NpCl4 in I41/amd by r2SCAN+U -> volume of the unit cell 527.6 Å³, number of formula units Z 4
InAuSb in P4/nmm by PBEsol -> unit cell volume 147.2 Å³, number of atoms in the cell 6
Sr2PbP2O8 in R-3m by r2SCAN+rVV10 -> volume of the conventional unit cell (hexagonal axes) 497.6 Å³, number of formula units Z 3
NbNaTe2 in R-3m by r2SCAN -> unit-cell volume (hexagonal axes, 12 atoms) 326.8 Å³
InSmBa2Te5 in Cmc21 by optB86b-vdW -> volume of the unit cell 1302 Å³, number of formula units Z 4
rock-salt SnTe in Fm-3m by PBEsol -> cell volume 247.4 Å³, number of atoms in the cell 8
TaNbV4 in F-43m by r2SCAN -> cell volume 360.0 Å³, number of formula units Z 4
WPF in P-6m2 by PBE+D3(BJ) -> unit cell volume (Z = 2) 88.30 Å³, volume per atom 14.72 Å³
AlGaSc in P63/mmc by r2SCAN -> unit cell volume 106.1 Å³, number of formula units Z 2
Zn2CuCa2P3 in P63/mmc by r2SCANh -> unit cell volume 300.0 Å³, number of formula units Z 2
Os in P63/mmc by PBEsol -> unit cell volume (2 atoms) 27.77 Å³
Al5P3NSb in R3m by SOGGA -> volume of the unit cell (hexagonal axes) 587.4 Å³, number of formula units Z 3, volume per atom 19.58 Å³
SnSrS2 in P4/mmm by r2SCAN+rVV10 -> unit-cell volume (4 atoms) 103.0 Å³
CsHO in Cmc21 by r2SCAN -> unit-cell volume 222.5 Å³, number of atoms in the cell 12
Pb2SeTe in R-3m by PET-OMat-S (machine-learned potential) -> cell volume V (hexagonal axes) 391.5 Å³, number of atoms in the cell 12
1T-PdS2 in P-3m1 by optB86b-vdW -> volume of the unit cell (3 atoms) 51.60 Å³
PbHfO3 in P4mm by PBE+U -> unit-cell volume 73.21 Å³, number of atoms in the cell 5
SnCdNa2S4 in C2 by optB88-vdW -> unit-cell volume (Z = 2) 428.8 Å³
Sc3B2N5 in C2/m by PET-OMAD-S (machine-learned potential) -> conventional cell volume 197.3 Å³, number of formula units Z 2
V2HfO5 in C2/c by r2SCAN+U -> cell volume V 362.6 Å³, number of atoms in the cell 32
Cu3Na2RbP2 in R-3m by PBEsol+D3(BJ) -> cell volume V (hexagonal axes) 444.0 Å³, number of atoms in the cell 24
In5P3Te3 in Cm by HSE06 -> cell volume V (Z = 2) 663.1 Å³
FeTa5 in P4/mmm by EAM (force field) -> volume of the conventional unit cell (6 atoms) 99.88 Å³
CrB-type YSi in Cmcm by HSE06 -> cell volume (8 atoms) 172.3 Å³